Ca2Al2Se5 (P-3m1) (at 300 K) was studied in r2SCAN+rVV10, where its ω at 50% κph accumulation (100 nm grains) equals 76 cm^-1 and its ω at 90% κph accumulation (100 nm grains) equals 127 cm^-1.